First-principles data

crystal & symmetry & theory & ρ × λ (worst axis) [×10⁻¹⁶ Ω m²] \\
\hline
monoclinic Pt₄AuP & C2/c & r2SCAN meta-GGA & 25.2 \\
trigonal Y₂RhZn₆ & P-3m1 & r2SCAN meta-GGA & 16.2 \\
orthorhombic Pd₈CuSb₂ & Immm & r2SCAN meta-GGA & 19.5 \\
tetragonal YGeSe & I4/mmm & r2SCAN meta-GGA & 259 \\
CaPdAgGe2 & I-4m2 & r2SCAN meta-GGA & 15.2 \\
La3CuAg2 & P4/mmm & r2SCAN meta-GGA & 18.0 \\
orthorhombic BaRhAl₂ & Cmcm & r2SCAN meta-GGA & 39.3 \\
monoclinic Hf₄Ta₂Zn₃C₃ & C2/c & r2SCAN meta-GGA & 40.4 \\
orthorhombic La₃NiBi & Pnma & r2SCAN+rVV10 & 242 \\
orthorhombic Ba₂Au₅Al₅ & Amm2 & r2SCAN meta-GGA & 33.1 \\
rhombohedral La₈P₃OSe₄ & R-3m & r2SCAN+rVV10 & 33.8 \\
HfTiSbAs & P63mc & r2SCAN meta-GGA & 47.7 \\